| compound | space group | theory | lowest plasma frequency of any direction [eV] | highest plasma frequency of any direction [eV] | root-mean-square Fermi velocity [10⁵ m/s] | resistivity times mean free path [10⁻¹⁶ Ω m²] | resistivity times mean free path, along the best axis [10⁻¹⁶ Ω m²] | resistivity times mean free path, along the worst axis [10⁻¹⁶ Ω m²] |
|---|---|---|---|---|---|---|---|---|
| LaAuCd | P6̄2m | r2SCAN+rVV10 | 3.41 | 4.26 | 3.96 | 15.6 | 11.8 | 18.5 |
| Zr2Rh | P6222 | PBEsol | 1.63 | 2.01 | 1.48 | 25.6 | 20.1 | 29.7 |
| SrIn₄ | C2/m | r2SCAN | 2.36 | 4.05 | 8.23 | 44.8 | 29.1 | 67.8 |
| Hf₂CAs | P6₃/mmc | r2SCAN | 2.52 | 5.22 | 5.13 | 13.1 | 9.8 | 39.5 |
| ullmannite-type PdSbSe | - | r2SCAN | 2.93 | 2.93 | 3.89 | 25.8 | 25.8 | 25.8 |